r2SCAN+SOC gives holes in the valence band of orthorhombic Ca2MgO3 (space group Immm) a S (900 K, doping 1e+18 cm⁻³) of 812 uV/K, a S (900 K, doping 1e+19 cm⁻³) of 614 uV/K, a S (900 K, doping 1e+20 cm⁻³) of 417 uV/K and a S (900 K, doping 1e+21 cm⁻³) of 231 uV/K.
HSE06+SOC gives holes in the valence band of orthorhombic Ba5P2O2 (space group Ima2) a S (900 K, doping 1e+18 cm⁻³) of 748 uV/K, a S (900 K, doping 1e+19 cm⁻³) of 549 uV/K, a S (900 K, doping 1e+20 cm⁻³) of 352 uV/K and a S (900 K, doping 1e+21 cm⁻³) of 160 uV/K.
r2SCAN+SOC predicts that holes in Bi3CuS5 (space group C2/m) (remark: The undoped crystal's own electrons and holes change the coefficient by 10 μV/K or more up to 10¹⁹ per cm³ at 300 K, up to 10²⁰ at 600 K and up to 10²⁰ at 900 K, and the second set's often at heavier doping and lower temperature too. Those values, of which some even have their sign reversed, hang on the gap, and on giving electrons and holes the same relaxation time. r2SCAN usually makes a gap too narrow. HSE06 gives these bands a gap of 0.38 eV) has a S (900 K, doping 1e+18 cm⁻³) of -2 uV/K, a S (900 K, doping 1e+19 cm⁻³) of 7 uV/K, a S (900 K, doping 1e+20 cm⁻³) of 88 uV/K and a S (900 K, doping 1e+21 cm⁻³) of 118 uV/K.
HSE06+SOC predicts that holes in the valence band of monoclinic ZrSnF6 (space group P2/c) has a S (900 K, doping 1e+18 cm⁻³) of 742 uV/K, a S (900 K, doping 1e+19 cm⁻³) of 544 uV/K, a S (900 K, doping 1e+20 cm⁻³) of 348 uV/K and a S (900 K, doping 1e+21 cm⁻³) of 167 uV/K.